Simulation summary

Formula; Symmetry; Theory; Result
BaCs2EuI6; No. 146; DFT (PBE); "mass per unit volume 3.79 g/cm³; energy relative to competing phases 24 meV atom⁻¹; atomisation energy per atom 2.97 eV/atom"
Li2PtH6; Fm-3m; r2SCAN meta-GGA; "mass per unit volume 4.77 g/cm³; energy relative to competing phases -52 meV atom⁻¹; atomisation energy per atom 2.96 eV/atom"
CaGa2O2Se2; No. 164; r²SCAN+rVV10; "mass per unit volume 4.53 g/cm³; energy relative to competing phases 37 meV atom⁻¹; atomisation energy per atom 4.57 eV/atom"
MnO2Rb; No. 81; r2SCAN meta-GGA; "mass per unit volume 4.31 g/cm³; atomisation energy per atom 4.26 eV/atom; density of states at the Fermi energy 0.21 per eV per atom"
Th3GeC2; P63/mmc; DFT (PBEsol); "mass per unit volume 10.22 g/cm³; density of states at the Fermi energy 0.56 per eV per atom"
B6Hf2W; No. 166; r2SCAN meta-GGA; "mass per unit volume 11.85 g/cm³; energy relative to competing phases 101 meV atom⁻¹; atomisation energy per atom 7.17 eV/atom; density of states at the Fermi energy 0.25 per eV per atom"
C2HPN2; Cm; r²SCAN+D4; mass per unit volume 1.34 g/cm³
NaLi3PdH4; P-43m; r2SCAN meta-GGA; "mass per unit volume 2.16 g/cm³; energy relative to competing phases 54 meV atom⁻¹; atomisation energy per atom 2.51 eV/atom"